compound  symmetry  expt.  functional  remark  result
C₈H₅FeNO₂  P2₁2₁2₁  -  r2SCAN+rVV10  -  energy above hull 319 meV/atom; cohesive energy 5.36 eV/atom; density 1.79 g/cm³
LiVTeO₆  P3̄1c  -  DFT (r2SCAN)  -  energy above hull 66 meV/atom; cohesive energy 4.60 eV/atom; density 4.56 g/cm³; formation energy with spin-orbit coupling -1.750 eV/atom
ordered Hg₀.₅Zn₀.₅Se  Pmn2₁  -  r2SCAN+rVV10  -  energy above hull 24 meV/atom; cohesive energy 2.47 eV/atom; density 6.92 g/cm³; formation energy with spin-orbit coupling -0.523 eV/atom
CsV₃O(PO₄)(P₂O₇)₂  Cm  -  r2SCAN+U  -  energy above hull 0.0 meV/atom; density 3.14 g/cm³
Cs₃LaPm₂S₆  C2/m  -  r2SCAN+rVV10  4f levels left out  energy above hull 3 meV/atom; density 4.55 g/cm³
Ca2BeMnO5  Cmc21  -  r2SCAN+U  -  energy above hull 66 meV/atom; density 3.88 g/cm³
AuScSnS₃  Cmcm  -  DFT (r2SCAN)  -  energy above hull 39 meV/atom; cohesive energy 4.34 eV/atom; density 5.64 g/cm³; formation energy with spin-orbit coupling -1.074 eV/atom
SrAlB3O6F2  P21/c  -  DFT (r2SCAN)  -  energy above hull 1 meV/atom; cohesive energy 6.42 eV/atom; density 3.15 g/cm³
BaHo₂S₄  Pnma  density 5.5 g/cm³ (CaFe2O4 type, X-ray density)  r2SCAN+rVV10  4f levels left out  energy above hull 0.0 meV/atom; density 5.63 g/cm³
C₇H₈O₄  P2₁/c  -  r2SCAN+rVV10  -  energy above hull 335 meV/atom; cohesive energy 4.76 eV/atom; density 1.56 g/cm³
KIrF₆ (potassium hexafluoroiridate(V))  R3̄  -  DFT (r2SCAN)  -  energy above hull 0.0 meV/atom; cohesive energy 3.80 eV/atom; density 4.91 g/cm³; formation energy with spin-orbit coupling -2.165 eV/atom
Ba₈Mn₈O₂₃  Amm2  -  r2SCAN+U  -  energy above hull 0.0 meV/atom; density 5.91 g/cm³
CdZnTeSe  I2₁2₁2₁  -  r2SCAN+rVV10  -  energy above hull 44 meV/atom; cohesive energy 2.68 eV/atom; density 5.68 g/cm³; formation energy with spin-orbit coupling -0.624 eV/atom
C8H4IO3Re  P212121  -  r2SCAN+rVV10  -  energy above hull 297 meV/atom; cohesive energy 5.48 eV/atom; density 3.22 g/cm³; formation energy with spin-orbit coupling -0.233 eV/atom
SrTiSi₂O₇  C2  -  DFT (r2SCAN)  -  energy above hull 59 meV/atom; cohesive energy 6.42 eV/atom; density 3.86 g/cm³
MgZnCo₄S₈  F4̄3m  -  DFT (r2SCAN)  -  energy above hull 40 meV/atom; cohesive energy 3.97 eV/atom; density 4.27 g/cm³
Sr₂AgCuF₈  P1̄  -  DFT (r2SCAN)  -  energy above hull 32 meV/atom; cohesive energy 4.34 eV/atom; density 4.57 g/cm³
BaLaZnRuO₆  P1  -  DFT (r2SCAN)  -  energy above hull 20 meV/atom; cohesive energy 5.43 eV/atom; density 6.99 g/cm³
BaGeSiS4  P21/m  -  r2SCAN+rVV10  -  energy above hull 30 meV/atom; cohesive energy 4.53 eV/atom; density 3.42 g/cm³
C35H24N2O14Rh2  P-1  -  r2SCAN+rVV10  -  energy above hull 208 meV/atom; cohesive energy 5.39 eV/atom; density 1.79 g/cm³
MnCl₃ (manganic chloride)  P1̄  -  r2SCAN+U+rVV10  -  energy above hull 0.0 meV/atom; density 2.89 g/cm³
V2Br3Cl  C2/m  -  r2SCAN+U+rVV10  -  energy above hull 6 meV/atom; density 4.19 g/cm³
TeOF2  P21  -  r2SCAN+rVV10  -  energy above hull 0.0 meV/atom; cohesive energy 3.65 eV/atom; density 5.16 g/cm³; formation energy with spin-orbit coupling -1.850 eV/atom
C₁₄H₁₃N₃O₇Zn  P1̄  -  r2SCAN+rVV10  -  energy above hull 296 meV/atom; cohesive energy 4.93 eV/atom; density 1.82 g/cm³
Tl₂NpO₂Cl₄  C2/m  -  r2SCAN+U  -  energy above hull 40 meV/atom; density 5.87 g/cm³
Rb₂NaCrBr₆  Fm3̄m  -  r2SCAN+U+rVV10  -  energy above hull 18 meV/atom; density 3.98 g/cm³
Lu₂PbAt₂  P3̄m1  -  r2SCAN+rVV10  -  energy above hull 6 meV/atom; density 9.18 g/cm³; formation energy with spin-orbit coupling -0.872 eV/atom; states at Fermi level with spin-orbit coupling 0.10 per eV per atom
Li3TlU2Se6  C2/m  -  r2SCAN+rVV10  -  energy above hull 75 meV/atom; cohesive energy 4.26 eV/atom; density 6.45 g/cm³; formation energy with spin-orbit coupling -1.298 eV/atom
Na₃CrV₂Se₆  C2/m  -  DFT (r2SCAN)  -  energy above hull 3 meV/atom; cohesive energy 3.73 eV/atom; density 4.61 g/cm³
Cs₂BaMnBr₆  Fm3̄m  -  r2SCAN+U+rVV10  -  energy above hull 68 meV/atom; density 4.07 g/cm³
Cs2NaSnOF5  I4mm  -  DFT (r2SCAN)  -  energy above hull 48 meV/atom; cohesive energy 4.05 eV/atom; density 4.78 g/cm³; formation energy with spin-orbit coupling -2.752 eV/atom
BaSrCa2S4  Imma  -  r2SCAN+rVV10  -  energy above hull 42 meV/atom; cohesive energy 5.05 eV/atom; density 3.42 g/cm³